Crystal & Symmetry & Case & Method & Remark & Result \\
\hline
BaMgLaRuO$_{6}$ & I-4, tetragonal & Rb$_{Ba}$ center, 1/4 substitution & r2SCAN+rVV10 & not the ground state & net spin moment of the cell 11 μB; largest spin moment on one atom 1.580 μB \\
Sc6Bi2SbS3 & C2/m & +1.6% uniaxial strain along [010] & LDA (VWN) & - & density of states within about 0.4 eV of the Fermi level 0.521 states/eV per atom \\
PaVCl$_{6}$ & C2/m, monoclinic & - & r2SCAN+U+rVV10 & - & site moments (Pa) 0.96 μB; site moments (V) 2.45 μB \\
gamma-C2S & - & As$_{Si}$ center & r2SCAN with HSE06 band edges & - & zero phonon line (hole capture at charge -1) 3.48 eV; relaxation energy (hole capture at charge -1) 1.95 eV; emission peak if radiative (hole capture at charge -1) 1.53 eV; emission width at 300 K (hole capture at charge -1) 0.80 eV \\
Ba$_{6}$Bi$_{2}$NS & Fm-3m, cubic & - & r2SCAN+rVV10 & - & states at the Fermi level 0.47 per eV per atom \\
V(NH$_{3}$)$_{3}$F$_{3}$ & P2$_{1}$/c, monoclinic & - & r2SCAN+U+rVV10 & - & electrons per atom (filled shells, V 3d) 3.0; band centre from the valence band top (filled shells, V 3d) -2.05 eV; electrons per atom (filled shells, N 2p) 4.3; band centre from the valence band top (filled shells, N 2p) -6.15 eV; electrons per atom (filled shells, H 1s) 0.4; band centre from the valence band top (filled shells, H 1s) -7.70 eV \\
ScZn$_{2}$ & Cmmm, orthorhombic & - & DFT (LDA) & - & density of states within about 0.4 eV of the Fermi level 0.715 states/eV per atom \\
NaAg2AcCl6 & R3 & - & r2SCAN+rVV10 & - & mean electron mass 0.42 m_e \\
K$_{2}$ZnPbO$_{4}$ & P2/m, monoclinic & - & DFT (r2SCAN) & - & energy of formation -1.4 eV/atom \\
CaMgSe$_{2}$ & P4/mmm, tetragonal & - & DFT (PBEsol) & - & bulk modulus 57 GPa \\
P6$_{3}$/mmc TaS$_{2}$(0001)/P2$_{1}$2$_{1}$2$_{1}$ BaGeO$_{3}$(001) interface & - & - & r2SCAN+rVV10 & - & shortest distance across 2.81 Å; interface dipole 0.724 eV \\
amorphous silicon magnesium oxynitride (Si$_{0.68}$Mg$_{0.32}$O$_{0.705}$N$_{0.65}$) & - & - & r2SCAN+rVV10 & a learned potential made the glass & density 2.90 g/cm³ \\
LaCrSeO$_{6}$ & P-31c, trigonal & at a temperature of 300 K & r2SCAN+U & - & frequency below which heat is carried (50%) 79 cm-1; frequency below which heat is carried (90%) 320 cm-1 \\
CuAuZn$_{3}$ & Cmcm, orthorhombic & - & DFT (r2SCAN) & - & colour CIELAB (L*) 89; colour CIELAB (a*) 0.00; colour CIELAB (b*) 5; colour CIELAB (C*) 5 \\
TiMn & Pm-3m & - & DFT (r2SCAN) & - & volume 14 Å³/atom \\
C$_{12}$H$_{10}$Cl$_{2}$N$_{2}$O$_{6}$ & P-1, triclinic & - & hybrid DFT (HSE06) & - & theoretical least direct gap 3.90 eV; theoretical band gap with spin-orbit coupling 3.90 eV \\